Simulation summary

## BiTb3Rb4S8 (#166)
r²SCAN+rVV10 results
formation energy: -1.87 eV/atom

## Ta2Ru3Rh3 (Pmmm)
r²SCAN results
Vzz at the Ta nucleus: -1.08 ×10²¹ V/m²
electric field gradient asymmetry η at the tantalum nucleus: 0.97
absolute value of eQV_zz/h at the tantalum nucleus: 83.1 MHz
frequency of the uppermost Ta NQR line: 16.0 MHz

## MnRb2Se2 (#72)
r²SCAN results
mean Mn spin magnetic moment including the spin polarization it induces: 4.87 μ_B

## ScKO2 (#166), Sc_i defect
r²SCAN with HSE06 band edges results
remark: further charges may be stable
zero-phonon line energy E_ZPL for capture of a hole by the defect with charge +1: 3.60 eV
relaxation energy for hole capture in charge state +1: 0.91 eV
average vibrational quantum for hole capture by a center of charge +1: 52 meV
classical hole capture barrier (q = +1): 2.01 eV
PL peak position for radiative hole capture by the +1 charge state: 2.70 eV
PL band width W(300 K) for hole capture by the +1 state: 0.58 eV

## Pb3Li14Cs2O14 (#71), hole carriers
r²SCAN+SOC results
peak τ-scaled power factor σS²/τ at 300 K: 9.6 ×10¹⁰ W/(m K² s)
peak τ-scaled power factor σS²/τ at 600 K: 17 ×10¹⁰ W/(m K² s)
peak τ-scaled power factor σS²/τ at 900 K: 18 ×10¹⁰ W/(m K² s)

## YLaCd4 (#216)
PET-MAD-S 1.6 (machine-learned potential) results
softest optical mode frequency at q = 0 (negative if unstable): 71.61 cm⁻¹

## In2Se3S2 (#8)
r²SCAN results
formation energy: -0.44 eV/atom

## Ag2SrBaP2 (#164)
r²SCAN+rVV10 results
root mean square atomic displacement (Ba, ∥ c, 298 K): 0.093 angstrom
square root of the mean-square displacement (MSD) of Ba along an axis normal to c at 298 K: 0.095 angstrom
root mean square atomic displacement (Sr, ∥ c, 298 K): 0.091 angstrom
square root of the mean-square displacement (MSD) of Sr along an axis normal to c at 298 K: 0.097 angstrom
root mean square atomic displacement (Ag, ∥ c, 298 K): 0.110 angstrom
square root of the mean-square displacement (MSD) of Ag along an axis normal to c at 298 K: 0.097 angstrom

## Ba4ZnIn (P4/mmm)
r²SCAN+rVV10 results
net magnetization: 0.03 μ_B/atom

## K2CdNpSe4 (P2/m)
r²SCAN+rVV10 results
formation energy: -1.39 eV/atom

## Cs2AuF6 (I4/mmm)
r²SCAN shifted to the HSE06 gap results
refractive index n (λ → ∞): 1.62
ion-clamped dielectric constant: 2.64
refractive index at 589 nm: 1.69
long-wavelength refractive-index anisotropy: 0.014
optical anisotropy Δn (589 nm): 0.053
E_onset (direct absorption, α = 1/μm): 2.18 eV

## TiP3TeO12 (#161)
r²SCAN results
average net Bader charge per Ti atom: 2.49 e
average net Bader charge per P atom: 3.90 e
average net Bader charge per Te atom: 3.09 e
average net Bader charge per O atom: -1.44 e

## β-MoB
LDA results
softest optical mode frequency at q = 0 (negative if unstable): 204.7 cm⁻¹

## MnZnO2 (#33)
r²SCAN+U results
calculated band gap Eg: 1.21 eV

## C24H24N4O4Si (#2)
r²SCAN+rVV10 results
rigidity modulus: 5.3 GPa
elastic modulus (E): 14.0 GPa
ν: 0.31
theoretical density: 1.43 g cm⁻³
bulk modulus (K): 12.0 GPa
universal anisotropy factor AU: 2.6

## Ba3CaTiWO9 (P63mc)
r²SCAN results
Kurtz–Perry effective second-harmonic generation coefficient dKP: 0.83 pm/V
largest nonlinear optical coefficient d with fundamental and second harmonic polarised in the same direction: 1.53 pm/V
Miller's ratio: 0.029 pm/V